First-principles data

| crystal | symmetry | functional | result |
|---|---|---|---|
| Nb2O7Sn | Pnma | r²SCAN+rVV10 | unit-cell volume (40 atoms) 483.2 Å³ |
| Ag3BaP | P3m1 | r2SCAN | unit-cell volume 349.9 Å³; number of formula units Z 3; volume per atom 23.33 Å³ |
| BIr5NiSc2 | I4mm | r2SCAN | volume of the conventional unit cell (Z = 2) 251.1 Å³ |
| AlAu2Hf | Fm-3m | rVV10 | volume of the unit cell 296.0 Å³; number of atoms in the cell 16 |